r2SCAN+U predicts that Ca3Mn2Si3O12 in I41/a (at 600 K) has a lattice thermal conductivity of 2.1 W/(m K), an isotopically pure lattice thermal conductivity of 2.1 W/(m K), a lattice thermal conductivity in 100 nm grains of 2.0 W/(m K), a lattice thermal diffusivity of 0.64 mm²/s, an isochoric heat capacity of 3.37 MJ/(m³ K) and a heat capacity weighted anharmonic linewidth percent of frequency of 4.0. r2SCAN+rVV10 predicts that C14H18BrNOS in P21 has an electrons per atom (filled shells, N 2p) of 3.7, a band centre from the valence band top (filled shells, N 2p) of -5.31 eV, an electrons per atom (filled shells, S 3p) of 4.0, a band centre from the valence band top (filled shells, S 3p) of -2.17 eV, an electrons per atom (filled shells, Br 4p) of 5.0 and a band centre from the valence band top (filled shells, Br 4p) of -2.19 eV. r2SCAN gives monoclinic Ca2Ir2Si2C in C2/m, monoclinic a field gradient Vzz (C) of -4.10 ×10²¹ V/m² and a field gradient's asymmetry (C) of 0.38. r2SCAN+rVV10 predicts that monoclinic MgGe2Bi2 in Pm, monoclinic has a net moment of 0.00 μB/atom.